Simulation summary

| formula | space group | case | method | average hole effective mass (HSE06) [mₑ] |
|---|---|---|---|---|
| YInTe2 | #166 | carriers: both | HSE06 with spin-orbit coupling where it matters, averaged at 300 K, over all directions | 0.16 |
| ordered AgAlTe1.5S0.5 | #5 | - | HSE06 with spin-orbit coupling where it matters, averaged at 300 K, over all directions | 0.53 |